DFT results

- LaCeO$_2$Cl$_2$ (P4mm): r2SCAN+U VBM offset between the two spin channels 2.70 eV, energy of the other spin channel's band edge above the conduction band minimum 0.37 eV